Crystal & Space group & Functional & Volume of the conventional unit cell [Å³] & Number of atoms in the cell \\
\hline
FeTe2 & P-3m1 & rev-vdW-DF2 & 69.39 & 3 \\